| Crystal | Space group | Theory | Cell volume per atom [Å3/atom] |
|---|---|---|---|
| LiCu3ZrS4 | P-43m | r²SCAN | 19.4 |
| Hf3MoC4 | Pmmm | PBEsol | 11.6 |